First-principles data

According to r2SCAN with HSE06 band edges, interstitial Ge in BeGeN2 (I-42d) has a (3+/2+) CTL above the VBM of 3.10 eV, a (3+/2+) CTL below the CBM of 1.36 eV, a (2+/0) CTL above the VBM of 3.28 eV and a (2+/0) CTL below the CBM of 1.18 eV.
According to r2SCAN+rVV10, SmPSe₄ (P1̄) (remark: 4f levels left out) has a distance to the convex hull of 0.0 meV per atom and a density ρ of 4.99 g/cm3.
At the r2SCAN meta-GGA level, the NbCrGe(112̄1) surface (P6̄2m) (top layer 2 Ge, then 2 Nb) shows a work function φ of 4.54 eV.
According to r2SCAN meta-GGA, the (110) surface of Mg2NiAg (P4/mmm) (19.5 Å film) has a work function φ of 4.02 eV.
According to DFT (PBEsol), neutral Al_Ga in InGa₂Al₅N₈ (C222) (calculated in a cell of 32 atoms) has a theoretical largest gap near E_F of 2.546 eV and a theoretical HOMO-LUMO gap of 2.546 eV.
According to PBE0, an Al_Zr-Al_Hf pair in hafnium zirconate (HfZrO₄) (Pc) (compositionally ordered alloy) has a binding energy of the complex (positive means attraction) for Al_Hf (q = -1) + Al_Zr (q = -1) ⇌ (Al_Hf–Al_Zr) (q = -2) of 0.19 eV.
According to r2SCAN with spin–orbit coupling, Cs₂ScV₃F₁₂ (R3̄m) has an orbital magnetic moment of vanadium with spins along c of -0.022 Bohr magnetons and a m_orb(V) for M ∥ a of -0.039 Bohr magnetons.
At the r2SCAN+U level, the NbVO₄(010) surface (C2/m) (top layer NbVO₄, then NbVO₄, from the bulk band edges) shows a surface electron affinity of 3.64 eV.